Computed values

Within r2SCAN meta-GGA, Li2PdSb (F-43m) is found to have a mean interband ε2 from 800 to 2500 nm of 4.7.
Ba3VBS7 (Pnma) was studied in r²SCAN+rVV10, where its energy above hull equals 0.0 meV/atom, its cohesive energy equals 5.00 eV/atom and its density equals 3.75 g/cm³.